Q: What does PET-MAD-S 1.6 (machine-learned potential) give for Sr1 Te2 (I4/mcm)?
A: The unit cell volume (12 atoms) is 419.8 Å³ and the volume per atom is 34.98 Å³.

Q: What does SevenNet-0 (machine-learned potential) give for Ba2 O6 Pb1 W1 (I4/m)?
A: The cell volume V (Z = 2) is 336.0 Å³.

Task: estimate the PBE+U result for Gd3 Nb1 O7 (C222₁).
Answer: volume of the unit cell (Z = 4) 627.9 Å³

Q: What does GGA-PBEsol give for Br1 Sb1 Sr2 (R3̄m)?
A: The cell volume V (hexagonal axes) is 425.2 Å³ and the number of formula units Z is 3.